- monoclinic CuBSe2 (space group #12): r2SCAN Cu-projected ⟨ωph⟩ 137 cm^-1, B-projected ⟨ωph⟩ 598 cm^-1, Se-projected ⟨ωph⟩ 154 cm^-1
- tetragonal CuAlGeS4 (space group #82): r2SCAN Cu-projected ⟨ωph⟩ 117 cm^-1, Al-projected ⟨ωph⟩ 326 cm^-1, Ge-projected ⟨ωph⟩ 207 cm^-1, S-projected ⟨ωph⟩ 267 cm^-1
- orthorhombic Li6Sr3Ta2O11 (space group #51): r2SCAN Li-projected ⟨ωph⟩ 401 cm^-1, Sr-projected ⟨ωph⟩ 151 cm^-1, Ta-projected ⟨ωph⟩ 180 cm^-1, O-projected ⟨ωph⟩ 413 cm^-1
- monoclinic CsCdAsO4 (space group #11): r2SCAN Cs-projected ⟨ωph⟩ 62 cm^-1, Cd-projected ⟨ωph⟩ 118 cm^-1, As-projected ⟨ωph⟩ 316 cm^-1, O-projected ⟨ωph⟩ 420 cm^-1
- triclinic NiSbF5 (space group #2): r2SCAN+U Ni-projected ⟨ωph⟩ 230 cm^-1, Sb-projected ⟨ωph⟩ 149 cm^-1, F-projected ⟨ωph⟩ 289 cm^-1
- alpha-Zn3V2O8: r2SCAN Zn-projected ⟨ωph⟩ 167 cm^-1, V-projected ⟨ωph⟩ 411 cm^-1, O-projected ⟨ωph⟩ 437 cm^-1
- Fe(NH3)2C2O4 (space group C2/c): r2SCAN+U+rVV10 Fe-projected ⟨ωph⟩ 192 cm^-1, C-projected ⟨ωph⟩ 958 cm^-1, O-projected ⟨ωph⟩ 495 cm^-1, N-projected ⟨ωph⟩ 544 cm^-1, H-projected ⟨ωph⟩ 1718 cm^-1
- orthorhombic FeSeS (space group #31): r2SCAN Fe-projected ⟨ωph⟩ 274 cm^-1, Se-projected ⟨ωph⟩ 209 cm^-1, S-projected ⟨ωph⟩ 319 cm^-1
- rhombohedral LiTi2(PO4)3 (space group #167): r2SCAN Li-projected ⟨ωph⟩ 186 cm^-1, Ti-projected ⟨ωph⟩ 329 cm^-1, P-projected ⟨ωph⟩ 643 cm^-1, O-projected ⟨ωph⟩ 507 cm^-1
- orthorhombic AuF2 (space group #71): r2SCAN+rVV10 Au-projected ⟨ωph⟩ 106 cm^-1, F-projected ⟨ωph⟩ 267 cm^-1
- calcio-olivine (Ca2SiO4): r2SCAN Ca-projected ⟨ωph⟩ 230 cm^-1, Si-projected ⟨ωph⟩ 581 cm^-1, O-projected ⟨ωph⟩ 466 cm^-1
- ZnSiAs2 (space group R3m): r2SCAN first moment of the normalized phonon density of states 203 cm^-1, first-moment Debye temperature 389 K, widest phononic band gap 76 cm^-1, E_ZPE 37.7 meV/atom, constant-volume specific heat (Cv, 298 K) 0.372 J/g·K; vs experimental value: ZnSiAs2 (chalcopyrite, I-42d): Debye temperature = 347 K (calorimetric, 0 K value, low-temperature specific heat)